DFT results

Sn₃Al (P4/mmm) was studied in DFT (PBE) (remark: doubtful: the cell's symmetry or starting geometry may have kept it from a lower structure), where its V/N equals 25.2 Å3/atom.